Simulation summary

| Formula | Space group | Functional | K-projected mean phonon frequency [cm^-1] | Hg-projected mean phonon frequency [cm^-1] | As-projected mean phonon frequency [cm^-1] |
|---|---|---|---|---|---|
| As2HgK4 | #166 | r2SCAN+rVV10 | 100 | 70 | 118 |